ScMg2Cu [Cmcm] / DFT-r2SCAN / cell volume 313.9 Å³ / number of formula units Z 4
NaMn11Ge11O33(CO3) [P1] / DFT-HSE06 / cell volume 735.6 Å³ / number of atoms in the cell 60 / volume per atom 12.26 Å³
RuWMo2 [Fm-3m] / DFT-PBEsol / cell volume 240.4 Å³ / number of formula units Z 4 / volume per atom 15.02 Å³
ZnCdNb2O7 [Imma] / DFT-r2SCAN / cell volume (Z = 4) 542.6 Å³ / volume per atom 12.33 Å³
Cs2Ag2SiC3 [Pmm2] / DFT-PBEsol / cell volume 261.9 Å³ / number of atoms in the cell 8
UO2 [Fm-3m] / r2SCAN+U / cell volume (12 atoms) 165.1 Å³
TiCdMg2 [P4/mmm] / SevenNet-0 (machine-learned potential) / cell volume 81.41 Å³ / number of formula units Z 1
ScInAlN3 [P3m1] / DFT-PBEsol / cell volume (6 atoms) 64.25 Å³
NaIBr2 [P63/mmc] / DFT-r2SCAN / cell volume (8 atoms) 297.7 Å³ / volume per atom 37.22 Å³
SrPdAuAsBi [P4/nmm] / DFT-r2SCAN / cell volume (10 atoms) 240.7 Å³
La6Al3Zn2Cd [Cmmm] / r2SCAN+D4+SOC / cell volume 659.5 Å³ / number of formula units Z 2 / volume per atom 27.48 Å³
PdAlGe2Ir2Te3 [P21/c] / r2SCAN+rVV10 / cell volume (Z = 4) 730.1 Å³
CoNi3Cu2 [P3m1] / MACE-MPA-0 (machine-learned potential) / cell volume 67.65 Å³ / number of atoms in the cell 6
Li3AlSb2 [Ibam] / DFT-r2SCAN / cell volume 527.8 Å³ / number of atoms in the cell 24
Ru2Rh2Pt [P-3m1] / DFT-r2SCAN / cell volume 69.80 Å³ / number of formula units Z 1
BaI2 [P-3m1] / PET-OMAD-S+D3(BJ) (machine-learned potential) / cell volume (3 atoms) 137.4 Å³
GaSeS [P1] / HISS / cell volume 147.6 Å³ / number of formula units Z 2 / volume per atom 24.61 Å³
zinc-blende ZnSe [F-43m] / r2SCAN+rVV10 / cell volume 179.4 Å³ / number of formula units Z 4
K3Sc(BO3)2 [P-3m1] / DFT-r2SCAN / cell volume (Z = 1) 166.7 Å³
Cu2TiGa [Fm-3m] / DFT-r2SCAN / cell volume 212.0 Å³ / number of formula units Z 4
AgNi2IO6 [R3] / DFT-HSE06 (remark: not the ground state) / cell volume (hexagonal axes, 30 atoms) 348.5 Å³
cubic perovskite SrFeO3 [Pm-3m] / MACE-MPA-0 (machine-learned potential) / cell volume (Z = 1) 60.29 Å³
RhAl3 [Cmcm] / DFT-PBEsol / cell volume (Z = 4) 231.0 Å³
Y2ScZn6Al6 [Fmmm] / DFT-r2SCAN / cell volume (Z = 4) 1067 Å³
K2VOF5 [I4mm] / DFT-r2SCAN / cell volume 275.0 Å³ / number of atoms in the cell 18
Sr2LuAsO6 [C2/m] / MACE-MPA-0 (machine-learned potential) / cell volume 257.6 Å³ / number of atoms in the cell 20
Na3Mn2CrS6 [C2/m] / DFT-r2SCAN / cell volume (Z = 2) 437.8 Å³
GdNb2B2H4 [Cmmm] / DFT-r2SCAN / cell volume 167.2 Å³ / number of formula units Z 2 / volume per atom 9.290 Å³
Cs2PdPt2S4 [Fmmm] / r2SCAN+rVV10 / cell volume 941.0 Å³ / number of atoms in the cell 36
KHf6N8 [P-3m1] / r2SCAN+rVV10 / cell volume (30 atoms) 430.8 Å³
Cu4Mg2TiSnS2Te6 [Cm] / PET-OMat-S (machine-learned potential) / cell volume (Z = 2) 870.9 Å³
ScMgNi5 [R3] / DFT-r2SCAN / cell volume (hexagonal axes, 126 atoms) 1610 Å³ / volume per atom 12.78 Å³